Computed values

Ti₂AuZn in Pmmm | r2SCAN | cell volume V (4 atoms): 64.56 Å³
YSc₄Al₂InN₈ in Pm | PBEsol | volume of the unit cell: 177.5 Å³ | number of formula units Z: 1
SiGe7O16 in P1 | rigid-ion Morse (force field) | cell volume: 331.2 Å³ | number of atoms in the cell: 24
Mn₃Be in I4/mmm | r2SCAN | volume of the conventional unit cell (8 atoms): 96.08 Å³
Zn₂FeScO₅ in Pm | r²SCAN+U | conventional cell volume (Z = 8): 833.8 Å³ | volume per atom: 11.58 Å³
Zr₂TiNi in P4mm | PBEsol | volume of the conventional unit cell (Z = 1): 69.97 Å³ | volume per atom: 17.49 Å³
BaPdGe in P2₁3 | r2SCAN | unit cell volume: 315.2 Å³ | number of atoms in the cell: 12
Zr₃Pt₆Fe₂Co in C2/m | PET-OMat-S (machine-learned potential) | unit cell volume (Z = 2): 373.4 Å³ | volume per atom: 15.56 Å³
Sc₂Zr₆SO in Fm3̄m | r2SCAN | cell volume V: 840.8 Å³ | number of formula units Z: 4
Ta2HfC3 in I4/mmm | PBE | volume of the conventional unit cell (12 atoms): 139.3 Å³ | volume per atom: 11.60 Å³
Rb₄CoH₆ in Im3̄m | r2SCAN | cell volume: 530.4 Å³ | number of atoms in the cell: 22
PbSiC₂ in P3m1 | PET-OMat-S (machine-learned potential) | volume of the unit cell (Z = 1): 57.53 Å³ | volume per atom: 14.38 Å³
Nd2BiO2 in I4/mmm | PBEsol | conventional cell volume (10 atoms): 210.1 Å³
ZnInGaO4 in R3m | PBEsol | unit cell volume (hexagonal axes, Z = 3): 245.1 Å³
WRuIr₂O₈ in Cmmm | r2SCAN | conventional cell volume (Z = 2): 262.2 Å³ | volume per atom: 10.92 Å³
RaPbO₃ in Pm3̄m | r2SCAN | unit cell volume: 81.75 Å³ | number of atoms in the cell: 5
Co7Al in Fm-3m | SevenNet-0 (machine-learned potential) | unit cell volume (32 atoms): 346.7 Å³
In₄NAs₃ in P3m1 | r²SCAN+rVV10 | unit cell volume: 197.7 Å³ | number of formula units Z: 1
CsAgO in Cmcm | PBE+D3 | conventional cell volume (Z = 4): 369.0 Å³
Li₃BeH₅ in Fm3̄m | r2SCAN | conventional cell volume: 612.7 Å³ | number of atoms in the cell: 72
Mg2SSe in Cm | MACE-MPA-0 (machine-learned potential) | unit cell volume: 605.9 Å³ | number of atoms in the cell: 24
CsNi12AlTi2O18 in C2/m | r²SCAN+U | volume of the conventional unit cell: 771.8 Å³ | number of formula units Z: 2
CsTlIn₂Te₄ in C2/c | r²SCAN+rVV10 | unit cell volume: 2617 Å³ | number of atoms in the cell: 64
Rb₂SmScTe₄ in R3̄m | r²SCAN+rVV10 | unit cell volume (hexagonal axes, 24 atoms): 867.1 Å³ | volume per atom: 36.13 Å³